Calculated properties

formula  space group  case  method  remark  result
Tb(IO3)3  P21/c  -  r2SCAN shifted to the HSE06 gap  -  refractive index at long wavelengths 2.01; electronic permittivity 4.02; refractive index at 589 nm 2.06; birefringence at long wavelengths 0.100; birefringence at 589 nm 0.111; Abbe number 28
KCuCrSe₂S  P2₁/m, no. 11  -  r²SCAN  -  spin polarisation of current 0.0 %
BiP₂O₆F  P2₁, no. 4  -  r2SCAN+rVV10  -  formation energy -2.26 eV per atom
BiSn₄TeSe₂  P2/m, no. 10  -  r2SCAN+rVV10  -  states at the Fermi level 0.45 per eV per atom
sulfur  Cmcm, no. 63  -  r2SCAN+D3(BJ)  -  hole mass (harmonic mean over directions) 0.704 m_e
Rb₂KRhF₆  I4/m, no. 87  -  r²SCAN  -  electrons per atom (filled shells, Rb 4p) 6.0; band centre from the valence band top (filled shells, Rb 4p) -9.80 eV; electrons per atom (filled shells, K 3p) 6.0; band centre from the valence band top (filled shells, K 3p) -12.01 eV; electrons per atom (filled shells, Rh 4d) 7.1; band centre from the valence band top (filled shells, Rh 4d) -1.77 eV
Li₂Sr₃Al₂ON₄  P2₁/c, no. 14  -  r²SCAN  -  density 4.12 g/cm³; energy above competing phases 45 meV/atom; cohesive energy 4.53 eV/atom
RbBe₄As₃  P4/mmm, no. 123  fixed CsBe₄As₃ cell  BEEF-vdW  -  electron effective mass 0.42 electron masses
CaNiAl6  P4/mmm  (100) surface, ending in CaNiAl2 over 4 Al  r²SCAN  -  work function 3.63 eV
Mn₂Ti₃Sb(PO₄)₆  R3, no. 146  -  r2SCAN+U  -  magnetisation 0.026 T
CoIr₃  Pm3̄m, no. 221  -  PBEsol+SOC  -  density of states within about 0.2 eV of the Fermi level 1.358 states/eV per atom
Ag₂Ni₂TeO₆  C2/m, no. 12  -  r2SCAN+U  elastically unstable  elastic constant (C11) 216 GPa; elastic constant (C12) 95.5 GPa; elastic constant (C13) 47.5 GPa; elastic constant (C22) 246 GPa; elastic constant (C23) 85.4 GPa; elastic constant (C33) 170 GPa
sodium tetrasilicate(010) slab  Ccc2, no. 37  -  r2SCAN+rVV10  -  surface semilocal ionisation energy 5.82 eV; surface semilocal electron affinity 0.52 eV
YCoAl5  P4/mmm  +1% uniaxial strain along [100]  HSE06  without LO-TO splitting  highest zone-center phonon 397 cm⁻¹
Ca₂PtO₄  Pbam, no. 55  temperature: 300  Boltzmann equation in PET-MAD, on a structure that the potential relaxed and DFT didn't  -  mean lattice thermal conductivity at 300 K by the Boltzmann equation in a learned potential 16.07 W/(m K); lattice thermal conductivity in its best direction at 300 K by the Boltzmann equation in a learned potential 29.17 W/(m K); lattice thermal conductivity in its worst direction at 300 K by the Boltzmann equation in a learned potential 7.77 W/(m K); ratio of the best direction's lattice thermal conductivity to the worst's at 300 K by the Boltzmann equation in a learned potential 3.75; mean lattice thermal conductivity with one isotope of each element at 300 K by the Boltzmann equation in a learned potential 16.25 W/(m K); mean width of the phonons, as a share of their frequency, at 300 K by the Boltzmann equation in a learned potential 1.20 %
β-strontium cyanamide  -  holes  HSE06 with spin–orbit coupling  -  highest power factor over relaxation time (300 K) 13 ×10¹⁰ W/(m K² s); highest power factor over relaxation time (600 K) 42 ×10¹⁰ W/(m K² s); highest power factor over relaxation time (900 K) 68 ×10¹⁰ W/(m K² s)
TiMnGaC  P-3m1  -  r²SCAN  -  log moment slope with log volume 0.91; hydrostatic bulk modulus 150 GPa
VFe₆Si  P4/mmm, no. 123  -  r²SCAN  -  density 7.43 g/cm³
4H-silicon carbide  -  holes  r2SCAN with spin–orbit coupling  -  Seebeck coefficient at 900 K (doping 1e+19 per cm³) 546 μV/K; Seebeck coefficient at 900 K (doping 1e+20 per cm³) 349 μV/K; Seebeck coefficient at 900 K (doping 1e+21 per cm³) 160 μV/K
W₃Al₄Ge₂  C2, no. 5  -  r²SCAN  -  elongation of the equilibrium shape 1.09; flatness of the equilibrium shape 1.01; mean surface energy of the equilibrium shape 2.01 J/m²; formation energy of a 5 nm particle 0.150 eV per atom; sphericity of the equilibrium shape 0.95
CaZnSbF  P4/nmm, no. 129  -  r²SCAN  -  hole mass (in the ab plane) 0.26 m_e
Hf₂SSe₂Te  P3m1, no. 156  uniaxially strained by +1.5% along [112̄0]  r2SCAN+D3(BJ)  -  lowest optical phonon at the zone centre (negative if imaginary) 19.95 cm⁻¹
In2AlAs3  I-4m2  Al vacancy, in the growth that favours it most  r2SCAN+rVV10 with HSE06 band edges  -  formation energy with Fermi level at valence band top (charge +1) 1.91 eV; formation energy with Fermi level at valence band top (charge 0) 2.81 eV; formation energy with Fermi level at valence band top (charge -1) 3.37 eV; formation energy with Fermi level at valence band top (charge -2) 3.88 eV; formation energy with Fermi level at valence band top (charge -3) 4.65 eV
Ta₄CoNi  P4/mcc, no. 124  -  r²SCAN  -  permittivity at 633 nm (ε1) -1.7; permittivity at 633 nm (ε2) 25